Bi25GaO39 in P1, Sn on Bi's site, site 1a at 0.25 0.07 0.58, in the growth that favours it most / r2SCAN with HSE06 band edges / formation energy with Fermi level at valence band top (charge +1) -0.65 eV / formation energy with Fermi level at valence band top (charge 0) 1.62 eV / formation energy with Fermi level at valence band top (charge -1) 2.86 eV
CuTiPSe5 in P-1, Ti vacancy, site 2i at 0.23 0.5 0.5, in the growth that favours it most / r2SCAN+rVV10 with HSE06 band edges (remark: further charges may be stable) / formation energy with Fermi level at valence band top (charge +2) 1.52 eV / formation energy with Fermi level at valence band top (charge +1) 1.46 eV / formation energy with Fermi level at valence band top (charge 0) 1.72 eV / formation energy with Fermi level at valence band top (charge -1) 2.49 eV / formation energy with Fermi level at valence band top (charge -2) 2.88 eV / formation energy with Fermi level at valence band top (charge -3) 3.81 eV
In6PtGe2O9 in Fm-3m, vacant Ge site (Va_{Ge}), defect formation energy minimized over growth conditions / r2SCAN with HSE06 band edges (remark: further charges may be stable) / formation energy with Fermi level at valence band top (charge +2) 7.37 eV / formation energy with Fermi level at valence band top (charge 0) 7.92 eV / formation energy with Fermi level at valence band top (charge -2) 8.86 eV / formation energy with Fermi level at valence band top (charge -3) 8.99 eV / formation energy with Fermi level at valence band top (charge -4) 10.02 eV
3R-molybdenum(IV) selenide, W-on-Mo substitution (W_{Mo}), defect formation energy minimized over growth conditions / r2SCAN+rVV10 with HSE06 band edges (remark: further charges may be stable) / formation energy with Fermi level at valence band top (charge 0) 0.02 eV
Zn2SiO4 (zinc orthosilicate) in I-42d, vacant Si site (Va_{Si}), defect formation energy minimized over growth conditions / r2SCAN with HSE06 band edges / formation energy with Fermi level at valence band top (charge +2) 3.43 eV / formation energy with Fermi level at valence band top (charge +1) 4.84 eV / formation energy with Fermi level at valence band top (charge 0) 6.99 eV / formation energy with Fermi level at valence band top (charge -1) 9.61 eV
double perovskite TaScBa2O6 in Fm-3m, N-on-O substitution (N_{O}), defect formation energy minimized over growth conditions / r2SCAN with HSE06 band edges / formation energy with Fermi level at valence band top (charge +1) 0.52 eV / formation energy with Fermi level at valence band top (charge 0) 1.96 eV / formation energy with Fermi level at valence band top (charge -1) 3.80 eV
ZnHgSe2 in I-42d, interstitial H (H_{i}), defect formation energy minimized over growth conditions / r2SCAN+rVV10 with HSE06 band edges / formation energy with Fermi level at valence band top (charge +1) 0.66 eV / formation energy with Fermi level at valence band top (charge 0) 1.66 eV
AlZn2CuS4 in I-42m, vacant S site (Va_{S}), defect formation energy minimized over growth conditions / r2SCAN with HSE06 band edges / formation energy with Fermi level at valence band top (charge +2) 0.72 eV / formation energy with Fermi level at valence band top (charge +1) 1.92 eV / formation energy with Fermi level at valence band top (charge 0) 2.53 eV / formation energy with Fermi level at valence band top (charge -1) 4.89 eV / formation energy with Fermi level at valence band top (charge -2) 7.82 eV
CaGa2O4 in Pna21, F on O's site, site 4a at 0.09 0.13 0.52, in the growth that favours it most / r2SCAN with HSE06 band edges / formation energy with Fermi level at valence band top (charge +1) -2.33 eV / formation energy with Fermi level at valence band top (charge -1) 6.06 eV
Sc2Te3 in Fddd, Sm on Sc's site, site 16g at 0.12 0.12 0.37, in the growth that favours it most / r2SCAN+rVV10 with HSE06 band edges / formation energy with Fermi level at valence band top (charge 0) 0.31 eV
SnS2 (stannic sulfide) in R-3m, Sn self-interstitial (Sn_{i}), defect formation energy minimized over growth conditions / r2SCAN+rVV10 with HSE06 band edges (remark: further charges may be stable) / formation energy with Fermi level at valence band top (charge +4) -5.91 eV / formation energy with Fermi level at valence band top (charge +3) -4.17 eV / formation energy with Fermi level at valence band top (charge +2) -2.71 eV
Th2S5 in Pbcn, N-on-S substitution (N_{S}), 8d (0.1, 0.4, 0.15), at the defect's most favourable chemical potentials / r2SCAN with HSE06 band edges (remark: further charges may be stable) / formation energy with Fermi level at valence band top (charge +3) 2.85 eV / formation energy with Fermi level at valence band top (charge +2) 3.03 eV / formation energy with Fermi level at valence band top (charge +1) 3.05 eV / formation energy with Fermi level at valence band top (charge 0) 3.33 eV / formation energy with Fermi level at valence band top (charge -1) 4.00 eV
AlGaAg2Te4 in I-4, antisite Ag on the Ga sublattice (Ag_{Ga}), defect formation energy minimized over growth conditions / r2SCAN+rVV10 with HSE06 band edges (remark: further charges may be stable) / formation energy with Fermi level at valence band top (charge -1) 1.35 eV / formation energy with Fermi level at valence band top (charge -2) 2.22 eV
BaAl(BO3)F2 (barium aluminum borate difluoride) in P-62c, vacant O site (Va_{O}), defect formation energy minimized over growth conditions / r2SCAN with HSE06 band edges (remark: further charges may be stable) / formation energy with Fermi level at valence band top (charge +2) -5.80 eV / formation energy with Fermi level at valence band top (charge +1) -1.55 eV / formation energy with Fermi level at valence band top (charge 0) 2.01 eV / formation energy with Fermi level at valence band top (charge -1) 9.52 eV
3C-SiC in F-43m, Sn on C's site, in the growth that favours it most / r2SCAN with HSE06 band edges / formation energy with Fermi level at valence band top (charge +4) 6.29 eV / formation energy with Fermi level at valence band top (charge +3) 5.72 eV / formation energy with Fermi level at valence band top (charge +2) 6.04 eV / formation energy with Fermi level at valence band top (charge +1) 6.73 eV / formation energy with Fermi level at valence band top (charge 0) 7.85 eV
Cd4TeSeS2 in I-42m, vacant Te site (Va_{Te}), defect formation energy minimized over growth conditions / r2SCAN+rVV10 with HSE06 band edges (remark: further charges may be stable) / formation energy with Fermi level at valence band top (charge +2) -0.26 eV / formation energy with Fermi level at valence band top (charge +1) 1.00 eV / formation energy with Fermi level at valence band top (charge 0) 1.53 eV
NbK3Se4 in Pnma, Ba-on-K substitution (Ba_{K}), 8d (0.06, 0.55, 0.29), at the defect's most favourable chemical potentials / r2SCAN+rVV10 with HSE06 band edges (remark: further charges may be stable) / formation energy with Fermi level at valence band top (charge +1) -1.15 eV / formation energy with Fermi level at valence band top (charge 0) 0.84 eV
CaMgSi (calcium magnesium silicide) in Pnma, B-on-Si substitution (B_{Si}), defect formation energy minimized over growth conditions / r2SCAN with HSE06 band edges (remark: further charges may be stable) / formation energy with Fermi level at valence band top (charge -1) 1.81 eV
In3BiTe6 in P21/m, vacant In site (Va_{In}), 2e site, x = 0.46, y = 0.25, z = 0.66, in the growth limit that most favours the defect / r2SCAN+rVV10 with HSE06 band edges (remark: further charges may be stable) / formation energy with Fermi level at valence band top (charge -3) 0.35 eV
pyrochlore indium digermanate, vacant Ge site (Va_{Ge}), defect formation energy minimized over growth conditions / r2SCAN with HSE06 band edges / formation energy with Fermi level at valence band top (charge +3) 2.07 eV / formation energy with Fermi level at valence band top (charge 0) 6.64 eV / formation energy with Fermi level at valence band top (charge -1) 8.98 eV / formation energy with Fermi level at valence band top (charge -2) 11.22 eV / formation energy with Fermi level at valence band top (charge -4) 16.78 eV
PbSe2 (lead diselenide) in Pa-3, F-on-Se substitution (F_{Se}), defect formation energy minimized over growth conditions / r2SCAN+rVV10 with HSE06 band edges (remark: Its formation energy is below zero at every Fermi level, so either the crystal takes up this defect in bulk, or a competing phase that would limit it isn't listed) / formation energy with Fermi level at valence band top (charge -1) -0.14 eV
HfScCuS4 in Imma, vanadium-on-Hf substitution, defect formation energy minimized over growth conditions / r2SCAN with HSE06 band edges / formation energy with Fermi level at valence band top (charge -1) 1.13 eV / formation energy with Fermi level at valence band top (charge -2) 2.22 eV
In6Se7 in P21/m, vacant In site (Va_{In}), 2e site, x = 0.47, y = 0.25, z = 0.77, in the growth limit that most favours the defect / r2SCAN+rVV10 with HSE06 band edges / formation energy with Fermi level at valence band top (charge 0) 0.04 eV / formation energy with Fermi level at valence band top (charge -1) 0.05 eV
Ag10Si3S11 in P-1, interstitial H, in the growth that favours it most / r2SCAN with HSE06 band edges / formation energy with Fermi level at valence band top (charge +1) 0.44 eV / formation energy with Fermi level at valence band top (charge -1) 2.90 eV
ZnBa3ON2 in P4/mmm, antisite N on the O sublattice (N_{O}), defect formation energy minimized over growth conditions / r2SCAN with HSE06 band edges / formation energy with Fermi level at valence band top (charge 0) 1.17 eV
Cd2Sn2AsP3 in C2, O on As's site, in the growth that favours it most / r2SCAN+rVV10 with HSE06 band edges (remark: further charges may be stable) / formation energy with Fermi level at valence band top (charge +1) 1.29 eV / formation energy with Fermi level at valence band top (charge 0) 2.13 eV / formation energy with Fermi level at valence band top (charge -1) 2.81 eV / formation energy with Fermi level at valence band top (charge -2) 4.62 eV
ferroelectric barium aluminum oxide, Ba self-interstitial (Ba_{i}), defect formation energy minimized over growth conditions / r2SCAN with HSE06 band edges (remark: further charges may be stable) / formation energy with Fermi level at valence band top (charge +2) -6.78 eV
InSbSe in Cm, S-on-Se substitution (S_{Se}), 2a site (0.42, 0, 0.74), most favorable growth conditions for the defect / r2SCAN+rVV10 with HSE06 band edges / formation energy with Fermi level at valence band top (charge 0) 0.07 eV
sillenite-type Bi12GeO20, Bi self-interstitial (Bi_{i}), defect formation energy minimized over growth conditions / r2SCAN with HSE06 band edges (remark: further charges may be stable) / formation energy with Fermi level at valence band top (charge +3) -3.25 eV / formation energy with Fermi level at valence band top (charge +2) -0.42 eV
ZnO (zinc monoxide) in F-43m, Tm-on-Zn substitution (Tm_{Zn}), defect formation energy minimized over growth conditions / r2SCAN with HSE06 band edges (remark: further charges may be stable) / formation energy with Fermi level at valence band top (charge +1) -1.25 eV / formation energy with Fermi level at valence band top (charge 0) 1.12 eV
In2CaF8 in C2/m, antisite In on the Ca sublattice (In_{Ca}), defect formation energy minimized over growth conditions / r2SCAN with HSE06 band edges / formation energy with Fermi level at valence band top (charge +1) -5.19 eV / formation energy with Fermi level at valence band top (charge 0) 0.85 eV / formation energy with Fermi level at valence band top (charge -1) 6.98 eV
DyRbO2 in R-3m, Mg-on-Dy substitution (Mg_{Dy}), defect formation energy minimized over growth conditions / r2SCAN with HSE06 band edges / formation energy with Fermi level at valence band top (charge +1) 1.37 eV / formation energy with Fermi level at valence band top (charge 0) 1.78 eV / formation energy with Fermi level at valence band top (charge -1) 2.96 eV